Computed values

According to r2SCAN+rVV10, Hf₃Te₂S₂Br₄ (C2/m) has a conventional cell volume (22 atoms) of 641.1 Å³.
At the r2SCAN+D4 level, PtBr₄ (P2/c) shows a cell volume of 281.6 Å³ and a number of formula units Z of 2.
At the DFT-r2SCAN level, Pb₆S₅ (C2/m) shows a volume of the conventional unit cell (22 atoms) of 611.7 Å³.
At the DFT-PBEsol level, orthorhombic perovskite ZnNaF₃ shows a unit-cell volume of 234.8 Å³ and a number of atoms in the cell of 20.
According to DFT-r2SCAN, IrLi₃H₆ (Pnma) has a unit cell volume (40 atoms) of 341.2 Å³.
According to DFT-PBEsol, Al₂InLaN₄ (I4̄) has a volume of the unit cell (16 atoms) of 218.7 Å³ and a volume per atom of 13.67 Å³.
According to vdW-DF2, LiClO₄ (Pnma) has a cell volume V of 296.9 Å³ and a number of atoms in the cell of 24.
According to DFT-PBEsol, Sn₂AgAu₃ (Cmcm) has a cell volume (Z = 4) of 513.7 Å³.
At the r2SCAN+D3(BJ) level, Zn₃Pd₂ (R3̄m) shows a volume of the conventional unit cell (hexagonal axes) of 206.2 Å³ and a number of atoms in the cell of 15.
According to PET-OMat-S (machine-learned potential), Ni₃In₂As (R3̄m) has a unit cell volume (hexagonal axes) of 272.6 Å³, a number of atoms in the cell of 18 and a volume per atom of 15.15 Å³.
At the DFT-PBE level, antifluorite Na2Se (Fm-3m) shows a cell volume (12 atoms) of 319.6 Å³.
At the PBE0 level, Nb₃KO₈ (Cmcm) shows a volume of the unit cell of 728.6 Å³ and a number of formula units Z of 4.
According to PET-OMat-S (machine-learned potential), Y4Ag2InGa (R-3m) has a unit cell volume (hexagonal axes) of 593.0 Å³ and a number of formula units Z of 3.
According to r2SCAN+U, FeNaCsO₃ (Cmcm) has a volume of the conventional unit cell (Z = 4) of 366.5 Å³.
At the DFT-PBE level, EuMg2 (P63/mmc) shows a unit-cell volume (Z = 4) of 348.7 Å³.
At the r2SCAN+U level, CoKAsO₄ (R3̄) shows a conventional cell volume (hexagonal axes, Z = 6) of 632.5 Å³.
According to r2SCAN+rVV10, ZrHfFeS₅ (P2/c) has a volume of the conventional unit cell (Z = 4) of 693.1 Å³.
At the DFT-PBEsol level, WAl₂O₆ (P3̄1m) shows a cell volume V (Z = 1) of 83.99 Å³.
According to DFT-r2SCAN, PdIr₄Nb₅ (P4/mmm) has a volume of the conventional unit cell (Z = 1) of 159.3 Å³.
According to MACE-MPA-0 (machine-learned potential), Ti4RuFe3 (I4/mmm) has a volume of the conventional unit cell (Z = 4) of 429.1 Å³.
According to r2SCAN+D3(BJ), BeBr₂ (Ibam) has a cell volume of 316.8 Å³, a number of atoms in the cell of 12 and a volume per atom of 26.40 Å³.
According to r2SCAN+rVV10, NbTiAg₂S₄ (P2₁/c) has a cell volume of 1205 Å³, a number of formula units Z of 8 and a volume per atom of 18.83 Å³.
At the HISS level, Ir₂W (C2/m) shows a unit cell volume (12 atoms) of 172.3 Å³.
According to r2SCANh, Zn₂PtSi (I4̄2d) has a volume of the unit cell (16 atoms) of 270.6 Å³ and a volume per atom of 16.91 Å³.
At the r2SCAN+U level, Ca2CrOsO6 (R-3) shows a unit-cell volume (hexagonal axes, Z = 3) of 336.3 Å³.
At the DFT-PBEsol level, wurtzite ZnSe (P63mc) shows a unit cell volume of 89.69 Å³ and a number of atoms in the cell of 4.
At the AM05 level, alpha-Sn (Fd-3m) shows a unit cell volume (8 atoms) of 285.2 Å³.
According to DFT-r2SCAN, BiPd₈Te₂ (C2/m) has a unit cell volume (Z = 2) of 387.4 Å³ and a volume per atom of 17.61 Å³.
According to DFT-r2SCAN, Rb₃ScO₆H₆ (R3̄c) has a unit cell volume (hexagonal axes) of 1279 Å³, a number of formula units Z of 6 and a volume per atom of 13.32 Å³.
At the r2SCAN+rVV10 level, BiAgCa (P6₃mc) shows a cell volume of 156.5 Å³, a number of formula units Z of 2 and a volume per atom of 26.09 Å³.
At the r2SCANh level, HoZn16Hf7O32 (C2/m) shows a volume of the unit cell (112 atoms) of 1435 Å³.
According to PET-OMAD-S (machine-learned potential), Li₂AgAu (Fm3̄m) has a conventional cell volume of 233.1 Å³ and a number of formula units Z of 4.